HSE gives KAlTe2 (space group C2/c) a calculated electronic band gap of 2.85 eV.

HSE06+D3(BJ) predicts that P2Te3 (space group C2/m) (remark: doubtful) has a calculated electronic band gap of 0.24 eV.

HSE gives K2Zn3RuF12 (space group R-3m) a calculated electronic band gap of 2.59 eV.

r²SCAN gives Ba2PN3 (space group P-1) a calculated electronic band gap of 2.23 eV.

HSE predicts that CdIrCl6 (space group C2) has a calculated electronic band gap of 0.65 eV.

HSE gives phenakite-type lithium selenate a calculated electronic band gap of 6.27 eV.

HSE gives Cs2Zr(BO3)2 (space group R-3m) a calculated electronic band gap of 5.19 eV.

r²SCAN predicts that Ga5AlP5As (space group P3m1) has a calculated electronic band gap of 1.63 eV.